First-principles data

AgCu5 intermetallic [#189] by PBEsol -> unit cell volume (6 atoms) 73.67 Å³, volume per atom 12.28 Å³
LuNi4Ga [F-43m] by PET-OMat-S (machine-learned potential) -> cell volume V 321.6 Å³, number of formula units Z 4
RbTcClF4 [Ima2] by r²SCAN -> volume of the unit cell 566.7 Å³, number of atoms in the cell 28, volume per atom 20.24 Å³
strontium titanium tin oxide Sr2TiSnO6 [#123] by MS2 -> conventional cell volume (Z = 1) 127.2 Å³, volume per atom 12.72 Å³